{"formula": "FeB-type TiSi", "sg": "Pnma", "case": "interstitial Mg", "xc": "r²SCAN", "binding energy of one added Mg atom [eV]": -5.71, "voltage for one added Mg atom [V]": -2.85, "volume that one added Mg atom takes up [Å³]": 20.2, "change of the cell's net moment with one Mg atom added [μB]": 0.00}